DFT results

formula & symmetry & method & result \\
\hline
CaMg14Ga & Amm2 & r²SCAN & E above hull 59 meV per atom; cohesive energy Ec 1.82 eV per atom; density of states at the Fermi level 0.43 per eV per atom; unenhanced Sommerfeld coefficient γ 16.2 mJ/(mol K²); density ρ 2.03 g/cc \\
Y4GeAs3 & Pm-3m & r²SCAN & E above hull 60 meV per atom; cohesive energy Ec 5.17 eV per atom; density of states at the Fermi level 0.27 per eV per atom; unenhanced Sommerfeld coefficient γ 5.12 mJ/(mol K²); density ρ 5.46 g/cc \\
Ba2Au3ZnSb4 & P-4m2 & r²SCAN+rVV10 & E above hull 30 meV per atom; cohesive energy Ec 3.53 eV per atom; density of states at the Fermi level 0.21 per eV per atom; unenhanced Sommerfeld coefficient γ 4.9 mJ/(mol K²); density ρ 8.95 g/cc; ΔHf (incl. SOC) -0.655 eV per atom \\
Pd14CuSi & Amm2 & r²SCAN & E above hull 55 meV per atom; cohesive energy Ec 4.24 eV per atom; density of states at the Fermi level 1.12 per eV per atom; unenhanced Sommerfeld coefficient γ 42.1 mJ/(mol K²); density ρ 11.21 g/cc \\